First-principles data

We ran r2SCAN+rVV10 with HSE06 band edges on S on F's site in NbOF3 (Cmcm) (site 8g at 0.22 0.29 0.25) (remark: further charges may be stable) and found that its ZPL position for hole capture by a center of charge -1 is 3.19 eV, its Franck–Condon shift for hole capture at charge -1 is 1.30 eV, its mean phonon energy ħω for hole capture at q = -1 is 66 meV, its S (Huang–Rhys, lower bound) for h⁺ capture at q = -1 is 19.8, its classical activation energy for non-radiative capture of a hole by the defect with charge -1 is 0.68 eV and its E_em (radiative h⁺ capture, initial charge -1) is 1.88 eV.
When Eu replacing Sb in InSbS3 (Pnma) is calculated with r2SCAN+rVV10 with HSE06 band edges, the ZPL (e⁻ capture at q = 0) is 1.14 eV, the lattice relaxation energy for electron capture by the 0 charge state is 0.19 eV, the avg. phonon energy (e⁻ capture at q = 0) is 26 meV, the S (Huang–Rhys, lower bound) for e⁻ capture at q = 0 is 7.4, the classical energy barrier to non-radiative electron capture by the defect in charge state 0 is 1.19 eV and the photoluminescence peak energy for radiative recombination of a conduction-band electron with the defect in charge state 0 is 0.95 eV.
When a bromine interstitial (Brᵢ) in triclinic RbSbBrF₃ (P1̄) is calculated with r2SCAN with HSE06 band edges, the ZPL (e⁻ capture at q = 0) is 3.14 eV, the lattice relaxation energy for electron capture by the 0 charge state is 1.23 eV, the avg. phonon energy (e⁻ capture at q = 0) is 19 meV, the S (Huang–Rhys, lower bound) for e⁻ capture at q = 0 is 63.3, the classical energy barrier to non-radiative electron capture by the defect in charge state 0 is 0.74 eV and the photoluminescence peak energy for radiative recombination of a conduction-band electron with the defect in charge state 0 is 1.91 eV.
We ran r2SCAN with HSE06 band edges on a europium atom occupying a barium lattice site (EuBa) in cubic ordered BaZr₀.₅Ti₀.₅O₃ (Fm3̄m) and found that its ZPL position for hole capture by a center of charge 0 is 2.06 eV, its Franck–Condon shift for hole capture at charge 0 is 0.48 eV and its E_em (radiative h⁺ capture, initial charge 0) is 1.58 eV.
When an antimony atom occupying a tin lattice site (SbSn) in tetragonal Ag₂BeSnS₄ (I4̄) is calculated with r2SCAN with HSE06 band edges, the ZPL position for hole capture by a center of charge 0 is 1.19 eV, the Franck–Condon shift for hole capture at charge 0 is 0.37 eV, the mean phonon energy ħω for hole capture at q = 0 is 34 meV, the S (Huang–Rhys, lower bound) for h⁺ capture at q = 0 is 10.8, the classical activation energy for non-radiative capture of a hole by the defect with charge 0 is 0.46 eV and the E_em (radiative h⁺ capture, initial charge 0) is 0.82 eV.
We ran r2SCAN with HSE06 band edges on a potassium atom occupying a barium lattice site (KBa) in hexagonal Ba₃MgSb₂O₉ (P6₃/mmc) (crystallographic site 4f, x/a = 1/3, y/b = 2/3, z/c = 0.09) (remark: further charges may be stable) and found that its ZPL (e⁻ capture at q = 0) is 4.04 eV, its lattice relaxation energy for electron capture by the 0 charge state is 1.12 eV, its avg. phonon energy (e⁻ capture at q = 0) is 51 meV, its S (Huang–Rhys, lower bound) for e⁻ capture at q = 0 is 22.1, its classical energy barrier to non-radiative electron capture by the defect in charge state 0 is 1.89 eV and its photoluminescence peak energy for radiative recombination of a conduction-band electron with the defect in charge state 0 is 2.92 eV.
When a manganese interstitial defect (Mnᵢ) in o-hafnium oxide (Pca2₁) is calculated with r2SCAN with HSE06 band edges (remark: further charges may be stable), the ZPL position for hole capture by a center of charge +1 is 3.53 eV, the Franck–Condon shift for hole capture at charge +1 is 1.48 eV, the mean phonon energy ħω for hole capture at q = +1 is 46 meV, the S (Huang–Rhys, lower bound) for h⁺ capture at q = +1 is 32.0, the classical activation energy for non-radiative capture of a hole by the defect with charge +1 is 0.70 eV and the E_em (radiative h⁺ capture, initial charge +1) is 2.04 eV.
We ran r2SCAN with HSE06 band edges on a lead-on-titanium antisite (PbTi) in tetragonal lead titanate (P4mm) (remark: further charges may be stable) and found that its ZPL (e⁻ capture at q = -1) is 1.69 eV, its lattice relaxation energy for electron capture by the -1 charge state is 0.98 eV, its avg. phonon energy (e⁻ capture at q = -1) is 65 meV, its S (Huang–Rhys, lower bound) for e⁻ capture at q = -1 is 15.1, its classical energy barrier to non-radiative electron capture by the defect in charge state -1 is 0.13 eV and its photoluminescence peak energy for radiative recombination of a conduction-band electron with the defect in charge state -1 is 0.71 eV.
When a lithium vacancy (VLi) in tetragonal Na₂Li(NH₂)₃ (P4₂/m) is calculated with r2SCAN with HSE06 band edges (remark: further charges may be stable), the ZPL (e⁻ capture at q = 0) is 2.35 eV, the lattice relaxation energy for electron capture by the 0 charge state is 1.18 eV, the avg. phonon energy (e⁻ capture at q = 0) is 66 meV, the S (Huang–Rhys, lower bound) for e⁻ capture at q = 0 is 17.8, the classical energy barrier to non-radiative electron capture by the defect in charge state 0 is 0.29 eV and the photoluminescence peak energy for radiative recombination of a conduction-band electron with the defect in charge state 0 is 1.17 eV.
When a sulfur interstitial (Sᵢ) in monoclinic SrB₂S₄ (P2₁/c) is calculated with r2SCAN with HSE06 band edges (remark: further charges may be stable), the ZPL position for hole capture by a center of charge -2 is 2.70 eV, the Franck–Condon shift for hole capture at charge -2 is 1.16 eV, the E_em (radiative h⁺ capture, initial charge -2) is 1.54 eV and the emission FWHM at 300 K for hole capture in charge state -2 is 0.59 eV.
When a fluorine interstitial (Fᵢ) in cubic perovskite cesium calcium fluoride (Pm3̄m) is calculated with r2SCAN with HSE06 band edges, the ZPL (e⁻ capture at q = 0) is 6.53 eV, the lattice relaxation energy for electron capture by the 0 charge state is 2.26 eV, the avg. phonon energy (e⁻ capture at q = 0) is 62 meV, the S (Huang–Rhys, lower bound) for e⁻ capture at q = 0 is 36.3 and the photoluminescence peak energy for radiative recombination of a conduction-band electron with the defect in charge state 0 is 4.26 eV.
When a magnesium atom occupying a gallium lattice site (MgGa) in monoclinic ordered In₀.₅Ga₁.₅O₃ (Cm) (2a position with (x, y, z) = (0.49, 0, 0.52)) is calculated with r2SCAN with HSE06 band edges (remark: The perfect crystal gains by a distortion that a defect or a carrier set off in another calculation, so it is probably unstable at 0 K, and these numbers are for the undistorted form), the ZPL (e⁻ capture at q = 0) is 1.81 eV, the lattice relaxation energy for electron capture by the 0 charge state is 1.06 eV, the avg. phonon energy (e⁻ capture at q = 0) is 54 meV and the 300 K emission peak width (FWHM) for capture of a CBM electron by the 0 charge state is 0.64 eV.
When a zinc vacancy (VZn) in monoclinic SrZn₂(AsO₄)₂ (P2₁/c) (on the 4e position, fractional coordinates 0.43, 0.07, 0.72) is calculated with r2SCAN with HSE06 band edges (remark: further charges may be stable), the ZPL (e⁻ capture at q = -1) is 2.40 eV, the lattice relaxation energy for electron capture by the -1 charge state is 1.32 eV, the avg. phonon energy (e⁻ capture at q = -1) is 64 meV, the S (Huang–Rhys, lower bound) for e⁻ capture at q = -1 is 20.4, the classical energy barrier to non-radiative electron capture by the defect in charge state -1 is 0.23 eV and the photoluminescence peak energy for radiative recombination of a conduction-band electron with the defect in charge state -1 is 1.09 eV.
When a scandium atom occupying a tantalum lattice site (ScTa) in B-tantalum pentoxide is calculated with r2SCAN with HSE06 band edges (remark: further charges may be stable), the ZPL (e⁻ capture at q = -1) is 3.54 eV, the lattice relaxation energy for electron capture by the -1 charge state is 1.44 eV, the avg. phonon energy (e⁻ capture at q = -1) is 53 meV, the S (Huang–Rhys, lower bound) for e⁻ capture at q = -1 is 27.4, the classical energy barrier to non-radiative electron capture by the defect in charge state -1 is 0.77 eV and the photoluminescence peak energy for radiative recombination of a conduction-band electron with the defect in charge state -1 is 2.10 eV.
We ran r2SCAN with HSE06 band edges on interstitial Bi in Ag3BiO3 (I41) (remark: further charges may be stable) and found that its ZPL position for hole capture by a center of charge +2 is 1.48 eV and its Franck–Condon shift for hole capture at charge +2 is 1.19 eV.
We ran r2SCAN+rVV10 with HSE06 band edges on a nitrogen atom occupying a selenium lattice site (NSe) in rock-salt calcium selenide (Fm3̄m) and found that its ZPL (e⁻ capture at q = 0) is 2.12 eV, its lattice relaxation energy for electron capture by the 0 charge state is 0.90 eV, its avg. phonon energy (e⁻ capture at q = 0) is 25 meV, its S (Huang–Rhys, lower bound) for e⁻ capture at q = 0 is 36.3, its classical energy barrier to non-radiative electron capture by the defect in charge state 0 is 0.41 eV and its photoluminescence peak energy for radiative recombination of a conduction-band electron with the defect in charge state 0 is 1.22 eV.
We ran hybrid DFT (HSE06) on a barium interstitial (Baᵢ) in rhombohedral barium titanate and found that its ZPL position for hole capture by a center of charge +1 is 3.39 eV, its Franck–Condon shift for hole capture at charge +1 is 0.93 eV, its mean phonon energy ħω for hole capture at q = +1 is 79 meV, its S (Huang–Rhys, lower bound) for h⁺ capture at q = +1 is 11.7, its classical activation energy for non-radiative capture of a hole by the defect with charge +1 is 1.63 eV and its E_em (radiative h⁺ capture, initial charge +1) is 2.46 eV.
We ran r2SCAN with HSE06 band edges on a magnesium atom occupying a terbium lattice site (MgTb) in hexagonal Tb₃CuSnS₇ (P6₃) (remark: further charges may be stable) and found that its ZPL (e⁻ capture at q = 0) is 1.90 eV, its lattice relaxation energy for electron capture by the 0 charge state is 0.27 eV, its avg. phonon energy (e⁻ capture at q = 0) is 33 meV, its classical energy barrier to non-radiative electron capture by the defect in charge state 0 is 2.40 eV, its photoluminescence peak energy for radiative recombination of a conduction-band electron with the defect in charge state 0 is 1.62 eV and its 300 K emission peak width (FWHM) for capture of a CBM electron by the 0 charge state is 0.30 eV.
We ran r2SCAN with HSE06 band edges on a hydrogen interstitial defect (Hᵢ) in orthorhombic Li₂PdO₂ (Immm) and found that its ZPL position for hole capture by a center of charge 0 is 1.97 eV, its Franck–Condon shift for hole capture at charge 0 is 0.88 eV, its E_em (radiative h⁺ capture, initial charge 0) is 1.09 eV and its emission FWHM at 300 K for hole capture in charge state 0 is 0.65 eV.
We ran r2SCAN with HSE06 band edges on a zirconium atom occupying an yttrium lattice site (ZrY) in tetragonal YAgMgF₆ (P4₂nm) and found that its ZPL position for hole capture by a center of charge 0 is 3.92 eV, its Franck–Condon shift for hole capture at charge 0 is 1.61 eV, its mean phonon energy ħω for hole capture at q = 0 is 44 meV, its S (Huang–Rhys, lower bound) for h⁺ capture at q = 0 is 36.6, its classical activation energy for non-radiative capture of a hole by the defect with charge 0 is 0.84 eV and its E_em (radiative h⁺ capture, initial charge 0) is 2.32 eV.
We ran r2SCAN with HSE06 band edges on a phosphorus vacancy (VP) in orthorhombic trilithium heptaphosphide (P2₁2₁2₁) (4a position with (x, y, z) = (0.03, 0.94, 0.57)) (remark: further charges may be stable) and found that its ZPL position for hole capture by a center of charge 0 is 1.28 eV, its Franck–Condon shift for hole capture at charge 0 is 0.33 eV, its mean phonon energy ħω for hole capture at q = 0 is 43 meV, its S (Huang–Rhys, lower bound) for h⁺ capture at q = 0 is 7.8, its classical activation energy for non-radiative capture of a hole by the defect with charge 0 is 0.67 eV and its E_em (radiative h⁺ capture, initial charge 0) is 0.94 eV.
We ran r2SCAN with HSE06 band edges on an oxygen atom occupying an arsenic lattice site (OAs) in chalcopyrite zinc silicon arsenide and found that its ZPL (e⁻ capture at q = 0) is 1.03 eV, its lattice relaxation energy for electron capture by the 0 charge state is 1.07 eV, its avg. phonon energy (e⁻ capture at q = 0) is 16 meV, its S (Huang–Rhys, lower bound) for e⁻ capture at q = 0 is 66.9 and its classical energy barrier to non-radiative electron capture by the defect in charge state 0 is 0.00 eV.
When a carbon atom occupying an oxygen lattice site (CO) in bixbyite yttrium oxide is calculated with r2SCAN with HSE06 band edges (remark: further charges may be stable), the ZPL position for hole capture by a center of charge 0 is 2.86 eV, the Franck–Condon shift for hole capture at charge 0 is 1.56 eV, the mean phonon energy ħω for hole capture at q = 0 is 31 meV, the S (Huang–Rhys, lower bound) for h⁺ capture at q = 0 is 50.9, the classical activation energy for non-radiative capture of a hole by the defect with charge 0 is 0.27 eV and the E_em (radiative h⁺ capture, initial charge 0) is 1.30 eV.
When a selenium vacancy (VSe) in trigonal SrCa₂Se₃ (P3̄m1) (1b position, fractional coordinates 0, 0, 0.5) is calculated with r2SCAN+rVV10 with HSE06 band edges (remark: further charges may be stable), the ZPL (e⁻ capture at q = +2) is 1.60 eV, the lattice relaxation energy for electron capture by the +2 charge state is 0.50 eV, the avg. phonon energy (e⁻ capture at q = +2) is 23 meV, the S (Huang–Rhys, lower bound) for e⁻ capture at q = +2 is 21.5, the classical energy barrier to non-radiative electron capture by the defect in charge state +2 is 0.61 eV and the photoluminescence peak energy for radiative recombination of a conduction-band electron with the defect in charge state +2 is 1.10 eV.
When a gallium vacancy (VGa) in orthorhombic CdGaON (Pca2₁) is calculated with r2SCAN with HSE06 band edges, the ZPL position for hole capture by a center of charge +1 is 0.94 eV, the Franck–Condon shift for hole capture at charge +1 is 0.52 eV, the mean phonon energy ħω for hole capture at q = +1 is 38 meV, the S (Huang–Rhys, lower bound) for h⁺ capture at q = +1 is 13.5, the classical activation energy for non-radiative capture of a hole by the defect with charge +1 is 0.08 eV and the E_em (radiative h⁺ capture, initial charge +1) is 0.42 eV.
When a nitrogen vacancy (VN) in monoclinic ordered Sc₀.₁₂₅Al₀.₈₇₅N (Cm) (2a position with (x, y, z) = (0.76, 0, 0.65)) is calculated with DD-RSH-CAM (remark: further charges may be stable), the ZPL (e⁻ capture at q = +2) is 4.16 eV, the lattice relaxation energy for electron capture by the +2 charge state is 1.06 eV, the avg. phonon energy (e⁻ capture at q = +2) is 56 meV, the S (Huang–Rhys, lower bound) for e⁻ capture at q = +2 is 18.8, the classical energy barrier to non-radiative electron capture by the defect in charge state +2 is 2.28 eV and the photoluminescence peak energy for radiative recombination of a conduction-band electron with the defect in charge state +2 is 3.11 eV.
We ran r2SCAN+rVV10 with HSE06 band edges on a mercury vacancy (VHg) in orthorhombic ordered Hg₀.₅Zn₀.₅Se (Pna2₁) (remark: further charges may be stable) and found that its ZPL (e⁻ capture at q = -1) is 0.64 eV, its lattice relaxation energy for electron capture by the -1 charge state is 0.11 eV, its photoluminescence peak energy for radiative recombination of a conduction-band electron with the defect in charge state -1 is 0.53 eV and its 300 K emission peak width (FWHM) for capture of a CBM electron by the -1 charge state is 0.17 eV.
We ran r2SCAN with HSE06 band edges on a selenium interstitial (Seᵢ) in orthorhombic CdBeSe₂ (Pna2₁) and found that its ZPL (e⁻ capture at q = +1) is 2.29 eV, its lattice relaxation energy for electron capture by the +1 charge state is 0.54 eV, its photoluminescence peak energy for radiative recombination of a conduction-band electron with the defect in charge state +1 is 1.75 eV and its 300 K emission peak width (FWHM) for capture of a CBM electron by the +1 charge state is 0.41 eV.
We ran r2SCAN with HSE06 band edges on Li on Zn's site in alpha-ZnP2O6 (C2/c) (remark: further charges may be stable) and found that its ZPL (e⁻ capture at q = 0) is 5.38 eV, its lattice relaxation energy for electron capture by the 0 charge state is 1.52 eV, its avg. phonon energy (e⁻ capture at q = 0) is 101 meV, its S (Huang–Rhys, lower bound) for e⁻ capture at q = 0 is 15.1, its classical energy barrier to non-radiative electron capture by the defect in charge state 0 is 2.46 eV and its photoluminescence peak energy for radiative recombination of a conduction-band electron with the defect in charge state 0 is 3.86 eV.
We ran r2SCAN with HSE06 band edges on Mg on La's site in LaAsO4 (I41/a) and found that its ZPL (e⁻ capture at q = 0) is 4.86 eV, its lattice relaxation energy for electron capture by the 0 charge state is 1.28 eV, its avg. phonon energy (e⁻ capture at q = 0) is 59 meV, its S (Huang–Rhys, lower bound) for e⁻ capture at q = 0 is 21.6, its classical energy barrier to non-radiative electron capture by the defect in charge state 0 is 2.50 eV and its photoluminescence peak energy for radiative recombination of a conduction-band electron with the defect in charge state 0 is 3.58 eV.
When a germanium vacancy (VGe) in trigonal InGeS₃ (P3̄1m) is calculated with r2SCAN+rVV10 with HSE06 band edges (remark: further charges may be stable), the ZPL (e⁻ capture at q = +1) is 1.13 eV, the lattice relaxation energy for electron capture by the +1 charge state is 0.70 eV, the avg. phonon energy (e⁻ capture at q = +1) is 27 meV and the classical energy barrier to non-radiative electron capture by the defect in charge state +1 is 0.07 eV.
When a gold interstitial defect (Auᵢ) in sinoite (disilicon dinitride oxide) is calculated with hybrid DFT (HSE06) (remark: further charges may be stable), the ZPL position for hole capture by a center of charge 0 is 3.68 eV, the Franck–Condon shift for hole capture at charge 0 is 1.11 eV, the mean phonon energy ħω for hole capture at q = 0 is 68 meV, the S (Huang–Rhys, lower bound) for h⁺ capture at q = 0 is 16.4, the classical activation energy for non-radiative capture of a hole by the defect with charge 0 is 1.49 eV and the E_em (radiative h⁺ capture, initial charge 0) is 2.57 eV.